{"compound": "ScSbTe", "space_group": "Pnma", "system": "(010) surface, 8.1 Å film", "method": "optPBE-vdW", "N(E) within ~0.2 eV of EF [states/eV per atom]": 0.313}
{"compound": "MoSiO₂", "space_group": "P3m1", "method": "optB88-vdW", "N(E) within ~0.2 eV of EF [states/eV per atom]": 0.316, "average Fermi velocity [10⁵ m/s]": 5.544}